With r²SCAN+U, we obtain for FeVO4 [Cmcm] a total spin moment per formula unit of 0.00 μB.

With r²SCAN+rVV10, we obtain for BeHf8Te4 [I-42m] a total magnetic moment of 0.00 μB per formula unit.

Calculations on YRh2 [P63/mmc] with r²SCAN+rVV10 yield a magnetic moment of 0.00 μB per formula unit.

Calculations on Nb3S4 [P63/m] with r2SCAN yield a net magnetisation per formula unit of 0.00 μB.

Calculations on Rb2LiPS4 [P4_2/nnm] with r²SCAN+rVV10 yield a total magnetic moment of 0.00 μB per formula unit.

With r2SCAN, we obtain for MnPd3S4 [P-43n] a magnetic moment of 0.00 μB per formula unit.

Calculations on RbCr2F6 [P2_12_12_1] with r²SCAN+U yield a total magnetic moment of 0.00 μB/formula unit.

Calculations on orthorhombic MgSiN2 [Pna21] with r2SCAN yield a magnetic moment of 0.00 μB/formula unit.

With r²SCAN+rVV10, we obtain for Bi24NbSb7Te48 [P1] (remark: the magnetic order is undecided) a net moment per formula unit of 2.00 μB.

Calculations on Sr2HgGe3(PO4)6 [C2/m] with r²SCANh yield a magnetic moment per formula unit of 0.00 μB.

With vdW-DF-C09, we obtain for RuCo7 [P4/mmm] (remark: another spin order may be lower) a total magnetic moment of 8.78 μB/formula unit.

Calculations on vacancy-ordered double perovskite Cs2PdI6 with PBE yield a net magnetic moment of 0.00 μB per formula unit.

Calculations on Li3As [Fm-3m] with PBE yield a net magnetisation per formula unit of 0.00 μB.

With r2SCAN, we obtain for EuOs4B4 [P42/nmc] a net magnetic moment of 0.00 μB/formula unit.

Calculations on Au4Al [P2_13] with r2SCAN yield a magnetic moment per formula unit of 0.00 μB.

With HSE06, we obtain for Cs2MnF5 [P4/mmm] a net magnetisation per formula unit of 0.00 μB.